Simulation summary

Mo3Te4 (space group R-3), Mo 3d core level, reference: molybdenum, in space group 229; DFT-r2SCAN; BE relative to E$_F$ 227.22 eV; ΔBE -0.68 eV; initial-state term of the binding energy shift ΔE$_B$ -0.59 eV; core-hole screening contribution to the binding energy shift -0.10 eV
I6 Pu1 Rb1 Sn1 (space group P312); DFT-HSE06; computed E$_g$ 2.44 eV
O12 Pb4 Ti1 Zr3 (space group Cm); DFT-r2SCAN; electron polaron coupling constant α 1.74; electron polaron binding energy E$_p$ 108 meV; electron effective mass including polaronic renormalisation 0.70 m_e; hole Fröhlich parameter α$_h$ 2.45; binding energy E$_{pol}$ of a hole polaron 154 meV; effective mass of the hole polaron 1.6 m_e
Co3 Ga1(111) surface (space group Fm$\bar{3}$m), terminated by Ga over Co; DFT-r2SCAN; work function 4.45 eV
hexagonal La$_2$O$_3$ (space group P$\bar{3}$m1), Zr$_{La}$-V$_{O}$; DFT-HSE06; charge-state transition level (2+/3+) referenced to the VBM 4.05 eV; charge-state transition level (2+/3+) under the CBM 1.26 eV; charge-state transition level (+/2+) referenced to the VBM 4.12 eV; charge-state transition level (+/2+) under the CBM 1.19 eV
LaMg4Co (space group Pmma); DFT-r2SCAN; bulk modulus B$_0$ 43 GPa
C$_6$H$_8$FNO$_2$ (space group P2$_1$2$_1$2$_1$); r2SCAN+rVV10; main component V$_{zz}$ of the EFG tensor at N -7.64 ×10²¹ V/m²; (V$_{xx}$ − V$_{yy}$)/V$_{zz}$ at the N site 0.63; magnitude of the N quadrupole coupling constant 3.78 MHz; N NQR frequency ν$_{NQR}$ (highest line) 3.43 MHz; main component V$_{zz}$ of the EFG tensor at F 27.4 ×10²¹ V/m²; (V$_{xx}$ − V$_{yy}$)/V$_{zz}$ at the F site 0.01
monoclinic ZrO2 (space group P21/c), C on O's site next to Sr on Zr's site; PBE0 (remark: C_O–Sr_Zr(+4) is lower with its parts further apart; the host may rearrange around C_O–Sr_Zr(+4); C_O–Sr_Zr(+4) may not be converged); charge-state transition level (2+/4+) referenced to the VBM 3.08 eV